Simulation summary

| Formula | Symmetry | System | Method | Remark | Result |
|---|---|---|---|---|---|
| Lu2InSe | R-3m | on the lattice of Sc2InSe | DFT-HSE06 | - | computed E$_{gap}$ 0.00 eV |
| NbNi$_2$Pt$_2$ intermetallic | C2/c | - | DFT-r2SCAN | - | imaginary part of the interband dielectric function at 0.5 eV 82; imaginary part of the interband dielectric function at 0.75 eV 66; imaginary part of the interband dielectric function at 1 eV 54; imaginary part of the interband dielectric function at 1.25 eV 41; imaginary part of the interband dielectric function at 1.5 eV 35; imaginary part of the interband dielectric function at 2 eV 35 |
| SnBaLiNaO$_4$ | I$\bar{4}$ | - | RPA@r²SCAN | - | formation energy from the elements -2.22 eV per atom |
| MgHfZn | P4/nmm | (100) surface, 6.4 Å film | DFT-r2SCAN | - | specific surface energy 1.51 J m⁻² |
| amorphous TiO2 | - | interstitial Cu, mean over sites | DFT-HSE06 | this method missed its lab check; a learned potential made the glass; often inside a band | ε$_{vert}$(+2→+3) − E$_{VBM}$ -0.16 eV; E$_{CBM}$ − ε$_{vert}$(+2→+3) 4.41 eV |
| La$_2$Ni$_2$Cu$_3$ intermetallic | C2/m | - | DFT-r2SCAN | - | plasma frequency ω$_p$ 3.15 eV; rms electron group velocity at E$_F$ 4.26 ×10⁵ m/s; figure of merit ρ$_{0λ}$ 22.4 ×10⁻¹⁶ Ω m²; minimum plasma energy ħω_p 2.11 eV; max. plasma freq. 3.81 eV; ρλ product along the best axis 16.3 ×10⁻¹⁶ Ω m² |
| Ca$_2$IrAl$_3$ intermetallic | P6$_3$/mmc | - | PBEsol + SOC | - | Δ$_{SC}$ 0.027 meV; London penetration length 77 nm; coherence length 2100 nm; electronic specific heat coefficient γ including electron-phonon enhancement 9.7 mJ/(K² mol of formula units); N_↑(E$_F$) + N_↓(E$_F$) 0.50 per eV per atom; plasma frequency ω$_p$ 3.0 eV |
| (0 0 1)-oriented SnBa$_2$Te$_2$S$_2$ surface | P2$_1$/m | Ba-terminated, with Te beneath | r²SCAN+rVV10 | - | average surface stress (f$_{xx}$ + f$_{yy}$)/2 (positive in tension) 0.0 N/m |